Computed values

formula  space group  system  theory  MLIP-BTE average phonon linewidth normalized by frequency at 300 K [%]  coherence fraction κC/κL at 300 K (MLIP, BTE) [%]  four-phonon scattering fraction for heat-carrying phonons at 300 K (BTE, MLIP) [%]  Λ at κ_cum/κL = 0.5 (MLP-based phonon BTE, 300 K) [nm]
CaCuPt2O6  Cmmm, orthorhombic  temperature: 300  Boltzmann equation in PET-OMat, on a structure that the potential relaxed and DFT didn't  0.88  0.71  8.0  107.1